compound & symmetry & method & ΔH$_{f}$ [eV per atom] \\
\hline
La2Sc3Si4 & Pnma & r²SCAN & -0.8 \\
Fe9Al2Zn & P-3m1 & r²SCAN & -0.1 \\